Calculated properties

V3NbC3Si [Immm, no. 71] | r2SCAN | cell volume V: 176.6 Å³ | number of formula units Z: 2
Ta3NbRh4 [I4/mmm] | MS1 | cell volume V: 247.1 Å³ | number of formula units Z: 2 | volume per atom: 15.44 Å³
LuOBiS2 [P4/nmm, no. 129] | MACE-MPA-0+D3(BJ) (machine-learned potential) | cell volume V: 205.8 Å³ | number of formula units Z: 2
hexagonal yttrium orthoaluminate | BEEF-vdW | cell volume V (Z = 2): 121.0 Å³
zinc-blende aluminum nitride | PW91 | cell volume V: 85.81 Å³ | number of formula units Z: 4
rhombohedral LaCuO3 | r2SCAN | cell volume V (hexagonal axes, 30 atoms): 344.4 Å³
trigonal tellurium | PET-MAD-S 1.6 (machine-learned potential) | cell volume V (3 atoms): 109.6 Å³
AcIr2Sn2 [P4/nmm] | r2SCAN | cell volume V: 226.7 Å³ | number of formula units Z: 2